[DFT (r2SCAN)] MgZrMo3O12 (zirconium magnesium molybdate) (space group Pna2_1, no. 33), (0 1 0) surface, on: anion: E_ads(H) on an anion = 0.05 eV